DFT results

DFT-r2SCAN gives the orthorhombic lanthanum scandate (010) surface (space group #62) (terminated by a half-occupied layer of LaO over O) an outward shift δz of outer La atoms with respect to mid-slab of -0.24 Å and an outward shift δz of outer O atoms with respect to mid-slab of -0.03 Å.
DFT-r2SCAN predicts that the (10-10) surface of CuSCN (space group P63mc) (ending in CuSCN over CuSCN) has an outward shift δz of outer Cu atoms with respect to mid-slab of -0.69 Å, an outward shift δz of outer C atoms with respect to mid-slab of -0.12 Å, an outward shift δz of outer N atoms with respect to mid-slab of -0.25 Å and an outward shift δz of outer S atoms with respect to mid-slab of 0.09 Å.
r2SCAN+rVV10 gives the AsMg2P3Sn2 (100) surface (space group #5) (terminated by a half-occupied layer of P over MgSn) an outward shift δz of outer P atoms with respect to mid-slab of 0.06 Å.
r2SCAN+U gives the kutnohorite C2CaMnO6 (10-14) surface (terminated by O over O and CaMnC2O2) an outward shift δz of outer O atoms with respect to mid-slab of -0.12 Å.